DFT results

PBEsol predicts that Ni2P (P-62m) has a unit cell volume of 96.95 Å³ and a number of atoms in the cell of 9.

r²SCAN gives NaLiC2 (Imm2) a unit cell volume of 121.8 Å³, a number of formula units Z of 2 and a volume per atom of 15.22 Å³.

r²SCAN predicts that Eu2BrClF2 (P4mm) has a unit cell volume of 123.2 Å³ and a number of formula units Z of 1.

PBE gives Mo5As4 (I4/m) a unit cell volume of 308.4 Å³ and a number of atoms in the cell of 18.

LDA gives Cs2NaYCl6 (I4/mmm) a unit cell volume of 561.4 Å³ and a number of formula units Z of 2.

r2SCAN+U predicts that Mg3FeO4 (C2/m) has a unit cell volume of 152.8 Å³, a number of formula units Z of 2 and a volume per atom of 9.550 Å³.

r²SCAN predicts that 6H-perovskite Ba3MgIr2O9 has a unit cell volume of 412.2 Å³, a number of formula units Z of 2 and a volume per atom of 13.74 Å³.

r²SCAN predicts that CaHfPt2 (P4/mmm) has a unit cell volume of 80.04 Å³ and a number of atoms in the cell of 4.

PBEsol gives Ga3Sb2As (P3m1) a unit cell volume (6 atoms) of 160.3 Å³.

r2SCAN+rVV10 predicts that Na2Ti2O4(OH)2·H2O (P2) has a unit cell volume of 142.3 Å³ and a number of formula units Z of 1.

r²SCAN predicts that YSc4N5 (C2/m) has a unit cell volume of 242.5 Å³ and a number of formula units Z of 2.

SevenNet-0 (machine-learned potential) predicts that B2 VRu (Pm-3m) has a unit cell volume (2 atoms) of 27.36 Å³.

PBEsol predicts that Zr3Tl2C2 (P63/mmc) has a unit cell volume of 251.2 Å³, a number of atoms in the cell of 14 and a volume per atom of 17.94 Å³.

r²SCAN predicts that Sc2Ni9Al (P4/mmm) has a unit cell volume (Z = 1) of 142.9 Å³.

SevenNet-0 (machine-learned potential) predicts that Ni5Ge (Cmmm) has a unit cell volume of 134.2 Å³, a number of atoms in the cell of 12 and a volume per atom of 11.18 Å³.

PBEsol predicts that Zn4Se3S (P-43m) has a unit cell volume of 172.7 Å³ and a number of formula units Z of 1.

BEEF-vdW predicts that Ti2GeSi3 (P4/mmm) has a unit cell volume of 176.8 Å³ and a number of atoms in the cell of 12.

r²SCAN gives PtGe2 (Pnnm) a unit cell volume (6 atoms) of 106.4 Å³.

PET-MAD-S 1.6+D3(BJ) (machine-learned potential) predicts that CdMg3S4 (Cm) has a unit cell volume of 367.9 Å³ and a number of atoms in the cell of 16.

r2SCAN+rVV10 gives Cs2C7N10 (P1) a unit cell volume (Z = 1) of 277.2 Å³.

PET-MAD-S 1.6+D3(BJ) (machine-learned potential) predicts that B4N3P (R-3m) has a unit cell volume (hexagonal axes, 48 atoms) of 548.8 Å³.

r²SCAN predicts that CeIrPt2B (P4mm) has a unit cell volume (Z = 1) of 79.45 Å³.

PET-OMat-S (machine-learned potential) gives La4Au3Cu (Pmm2) a unit cell volume of 218.6 Å³ and a number of atoms in the cell of 8.

r2SCAN+rVV10 gives MgCdSe2 (I-42d) a unit cell volume of 434.6 Å³, a number of formula units Z of 4 and a volume per atom of 27.16 Å³.